| Formula | Space group | Functional | Remark | Total magnetic moment [μB/formula unit] |
|---|---|---|---|---|
| MnNi6Cd | #187 | GGA-PBEsol | another spin order may be lower | 5.83 |
| La4FeIn | #71 | r²SCAN | - | 0.00 |
| YIG garnet | - | LDA | - | 5.0 |
| dicobalt carbide | #58 | GGA-PBE | - | 0.00 |
| cubic potassium manganese chloride | - | SCAN+rVV10 | - | 0.00 |
| ZrRhSi | #62 | r²SCAN | - | 0.00 |
| Ni5Zn7 | #47 | r²SCAN | - | 0.00 |
| Sr2AlSbO6 | #123 | HSE | - | 0.00 |